First-principles data

[HSE06] Ag2HgSnS2Se2 (Fmm2): cell volume V = 850.5 Å³, number of formula units Z = 4
[r2SCANh] SrZnO₂ (strontium zincate) (Pnma, no. 62): volume of the unit cell (16 atoms) = 218.7 Å³, volume per atom = 13.67 Å³
[PBEsol] m-hafnium(IV) oxide: cell volume V = 135.4 Å³, number of formula units Z = 4, volume per atom = 11.28 Å³
[r2SCAN] ZrRhZn (Cmcm, no. 63): cell volume V = 201.5 Å³, number of atoms in the cell = 12
[rVV10] W₂Re₂S₃Te₅ (P3m1, no. 156): cell volume = 278.8 Å³, number of formula units Z = 1, volume per atom = 23.24 Å³
[r2SCAN] CsClO₄ (caesium perchlorate) (P4/ncc, no. 130): cell volume (Z = 4) = 440.4 Å³
[PBE] Sb₂SeTe₂ (P2₁/m, no. 11): unit cell volume = 331.2 Å³, number of atoms in the cell = 10, volume per atom = 33.12 Å³
[r2SCAN] RbCrS₂ (R3m, no. 160): conventional cell volume (hexagonal axes) = 259.9 Å³, number of formula units Z = 3
[PET-OMat-S (machine-learned potential)] InAlN₂ (R3̄m, no. 166): volume of the conventional unit cell (hexagonal axes) = 128.4 Å³, number of formula units Z = 3
[PBEsol] Sc3LiAl2 (P4/mmm): volume of the conventional unit cell = 116.6 Å³, number of formula units Z = 1
[r2SCAN] AlGeF₇ (Imma, no. 74): cell volume V = 454.3 Å³, number of formula units Z = 4
[r2SCAN] NbNiGe (I4/mmm, no. 139): conventional cell volume (Z = 4) = 171.0 Å³
[SevenNet-0 (machine-learned potential)] Hf₂GeSiO₈ (I4̄, no. 82): unit cell volume = 244.5 Å³, number of atoms in the cell = 24, volume per atom = 10.19 Å³
[r2SCAN+rVV10] B1 lead monoselenide: unit-cell volume (Z = 4) = 231.5 Å³
[r2SCAN] Ag₂BiSbSe₄ (Cmme, no. 67): cell volume V (32 atoms) = 782.0 Å³, volume per atom = 24.44 Å³
[r2SCAN] Ca₂ZnBiAs (Cmc2₁, no. 36): cell volume V (20 atoms) = 535.8 Å³
[r2SCAN] Ta4Nb5Au (P4/mmm): volume of the conventional unit cell (Z = 1) = 179.7 Å³
[r2SCAN+rVV10] CsCl-type ruthenium monosilicide: volume of the conventional unit cell (2 atoms) = 24.60 Å³, volume per atom = 12.30 Å³
[HSE06] Co₂SbAsS₂ (P2₁, no. 4): cell volume V (Z = 2) = 184.2 Å³
[rev-vdW-DF2] LiCdI3 (C2/m): unit-cell volume = 743.0 Å³, number of formula units Z = 4
[TM] Ru₂CoNiAl₄ (P4mm, no. 99): volume of the conventional unit cell (Z = 1) = 99.18 Å³
[HSE06] KAl(SO4)2 (C2/m): volume of the unit cell (Z = 2) = 322.1 Å³
[r2SCAN] BaAg₂Al (R3̄m, no. 166): unit-cell volume (hexagonal axes, 12 atoms) = 322.8 Å³
[PBEsol] In₂Ga₂AsP₃ (Fmm2, no. 42): volume of the unit cell = 744.8 Å³, number of formula units Z = 4